Crystal  System  Functional  Remark  E<sub>C</sub> − E<sub>t</sub>, vertical transition 0 → +1 [eV]
SnO<sub>2</sub> glass  interstitial chlorine atom, ⟨…⟩ over sites  HSE06  this method missed its lab check; a learned potential made the glass  2.38